Simulation summary

| Crystal | Symmetry | System | Theory | Result |
|---|---|---|---|---|
| HfIrCu | Cmcm | -1.6% biaxial strain in the (010) plane | DFT-r2SCAN | near-Fermi-level density of states (DOS, window half-width ≈ 0.2 eV) 0.539 states/eV per atom; strain-induced change in total energy 7.439 meV atom⁻¹; mean in-plane stress (negative in compression) -4.739 GPa |
| Mo2CrNbN4 | P-3m1 | - | HSE12s | near-Fermi-level density of states (DOS, window half-width ≈ 0.2 eV) 0.137 states/eV per atom; modulus of rigidity (Hill average) 245.8 GPa; E_VRH 597.5 GPa; single-crystal elastic constant C11 665.1 GPa; single-crystal elastic constant C12 212.2 GPa; single-crystal elastic constant C13 147.3 GPa |